compound & symmetry & system & functional & remark & result \\
\hline
amorphous Al–Si–O–N (20.4 at.% Al, 18.8 at.% Si, 46.2 at.% O and 14.6 at.% N) & - & - & r2SCAN+rVV10 & a learned potential made the glass & volumetric mass density 2.847 g/cm³; Young's modulus 138.924 GPa; average cation coordination number 4.184; average nearest-neighbor bond length 1.750 Å; energy of formation from the elements -2.569 eV/atom \\
La6MgSn2S14 & P3 & holes & r2SCAN + spin-orbit coupling & - & absolute Seebeck coefficient S(T = 600 K) at doping level N = 1e+18 cm⁻³ 608 μV K⁻¹; absolute Seebeck coefficient S(T = 600 K) at doping level N = 1e+19 cm⁻³ 411 μV K⁻¹; absolute Seebeck coefficient S(T = 600 K) at doping level N = 1e+20 cm⁻³ 227 μV K⁻¹; absolute Seebeck coefficient S(T = 600 K) at doping level N = 1e+21 cm⁻³ 91 μV K⁻¹ \\
LaMgIr & P-62m, No. 189 & - & r2SCAN meta-GGA & - & NN Mg–Ir separation 2.74 Å; NN La–Ir separation 3.07 Å \\
W$_{4}$Mo$_{3}$ & R-3m, No. 166 & +2.4% (0001) biaxial strain & EAM (force field) & - & volume per atom 16.3 Å3/atom \\
La$_{3}$YAu$_{2}$ & Pmc2$_{1}$, No. 26 & - & r2SCAN meta-GGA & - & CIELAB lightness 82; a* -2; color parameter b* 5; chroma C* 5 \\
Co$_{8}$H & P-3m1, No. 164 & - & r2SCAN meta-GGA & - & ρ$_{calc}$ 8.99 g/cm³; cohesive energy per atom 4.42 eV/atom; density of states at the Fermi energy 0.62 per eV per atom \\
Y$_{2}$AlTe & Cmcm, No. 63 & - & HSE06 hybrid DFT & - & E$_{form}$ -1.07 eV/atom \\
Y$_{2}$NiPt$_{4}$Ga$_{3}$ & P-4m2, No. 115 & - & r2SCAN meta-GGA & - & volume-specific absorption cross-section σ$_{abs}$/V of a small sphere in H₂O (400–700 nm) 23 μm²/μm³; volume-specific absorption cross-section σ$_{abs}$/V of a small sphere in H₂O (700–1350 nm) 5.1 μm²/μm³ \\
GdAg$_{3}$Br$_{6}$ & C2, No. 5 & - & r2SCAN+rVV10 & - & distance to the convex hull 24 meV per atom; cohesive energy per atom 3.35 eV/atom; ρ$_{calc}$ 5.71 g/cm³ \\
ordered Ga$_{0.75}$Al$_{0.25}$N & P-43m, No. 215 & - & r2SCAN meta-GGA & - & E$_{form}$ -0.89 eV/atom \\
Pd$_{15}$CuIn$_{4}$ & P4/mmm, No. 123 & - & r2SCAN meta-GGA & - & ⟨ε$_{2}$^inter⟩ (800–2500 nm) 45 \\
Pt$_{5}$AuZn$_{2}$ & Pbam, No. 55 & - & r2SCAN meta-GGA & - & interband ε$_{2}$ at 3 eV 13; interband ε$_{2}$ at 5 eV 5.6 \\
Y2AmF8 & C2/m & - & r2SCAN meta-GGA & - & volume per atom 13.4 Å3/atom \\
CrAl$_{2}$ScN & P4/mmm, No. 123 & with the lattice vectors of CrFe$_{2}$ScN & DFT-LDA & - & net magnetic moment μ 0.00 μB per atom \\
CuPd$_{2}$S$_{4}$ & Cmmm, No. 65 & - & r2SCAN meta-GGA & - & 3d-projected electron count per Cu site in the occupied bands 9.6; copper 3d band centre (filled states only, Fermi level at zero) -2.49 eV; 4d-projected electron count per Pd site in the occupied bands 8.6; palladium 4d band centre (filled states only, Fermi level at zero) -4.10 eV; 3p-projected electron count per S site in the occupied bands 4.5; sulfur 3p band centre (filled states only, Fermi level at zero) -3.87 eV \\
Yb3AgHg2Ge3 & Amm2 & - & r2SCAN meta-GGA & - & volume per atom 21.7 Å3/atom \\